Computed values

r²SCAN run on KPrPdO3 in C2/m finished: static dielectric constant = 13
HSE06+SOC run on ZnxMg1−xTe (x = 0.5625)/HgxZn1−xTe (x = 0.5) heterostructure, strained to Zn0.5625Mg0.4375Te (001) finished: electron barrier from the first layer into the second = -1.04 eV, hole barrier from the first layer into the second = -0.586 eV, calculated first layer's gap = 2.33 eV, calculated second layer's gap = 0.705 eV
HSE run on C3Si7 in R3m (remark: doubtful: this method may have relaxed the cell to another structure than the given one) finished: calculated band gap = 0.0 eV
r²SCAN run on ZnPt3O6 in Cmmm finished: mean Bader charge (Zn) = 1.37 e, mean Bader charge (Pt) = 1.40 e, mean Bader charge (O) = -0.93 e